DFT results

| crystal | symmetry | functional | result |
|---|---|---|---|
| Sc5Ni2In4 | Pbam | PBE | cell volume V 441.5 Å³; number of formula units Z 2 |
| AgNCO | #11 | HSE06+D3 | conventional cell volume (8 atoms) 128.2 Å³ |
| orthorhombic LaTiO3 | #62 | r²SCAN | unit-cell volume 250.0 Å³; number of atoms in the cell 20 |
| Cu2ZnSiSe2Te2 | #42 | PET-OMAD-S (machine-learned potential) | volume of the unit cell 748.0 Å³; number of atoms in the cell 32; volume per atom 23.37 Å³ |
| Nb2CoAl3 | #166 | r²SCAN | cell volume V (hexagonal axes, 18 atoms) 264.3 Å³ |
| RuBe3 | #194 | r²SCAN | unit cell volume (8 atoms) 74.08 Å³ |
| ZrS2 | #164 | PBE+D3(BJ) | cell volume (3 atoms) 65.44 Å³; volume per atom 21.81 Å³ |
| Mg2Ti6Zn | #139 | r2SCAN+rVV10 | unit-cell volume 319.7 Å³; number of formula units Z 2 |
| GaCuS2 | #156 | LAK | unit cell volume 70.75 Å³; number of atoms in the cell 4 |
| antifluorite Li2Se | - | PBE+D3 | conventional cell volume (12 atoms) 204.3 Å³; volume per atom 17.03 Å³ |
| CuAl3P2S2 | #115 | SCAN+rVV10 | conventional cell volume (8 atoms) 153.6 Å³ |
| NbSnS2Se2 | #187 | rVV10 | conventional cell volume 136.8 Å³; number of atoms in the cell 6; volume per atom 22.80 Å³ |
| Tl2SrV4O12 | #123 | r2SCAN+rVV10 | unit cell volume (Z = 1) 336.7 Å³; volume per atom 17.72 Å³ |
| Sn3C2Ge | #186 | revTPSS | conventional cell volume 237.9 Å³; number of formula units Z 2 |
| ordered CsZnAs0.5P0.5 | #187 | PBEsol | unit cell volume (6 atoms) 172.2 Å³ |
| Zr2Al5Si | #123 | r²SCAN | unit-cell volume 136.3 Å³; number of formula units Z 1; volume per atom 17.04 Å³ |